r2SCAN gives CoSi2(110)/Si(110), H interstitial at the interface (at a coverage of 1.59 × 10¹⁴ atoms cm⁻²) (remark: an idealized interface; this method failed its lab check) a barrier height for electrons (Φ_B,n) of 0.41 eV and a barrier height for hole injection from the contact of 0.37 eV.